{"compound": "sodium cadmium indium chloride NaCdInCl4", "space_group": "P2_1/m", "method": "r²SCAN+rVV10", "mean Bader atomic volume of sodium [Å3]": 9.8, "mean Bader atomic volume of cadmium [Å3]": 18.6, "mean Bader atomic volume of indium [Å3]": 30.6, "mean Bader atomic volume of chlorine [Å3]": 33.4}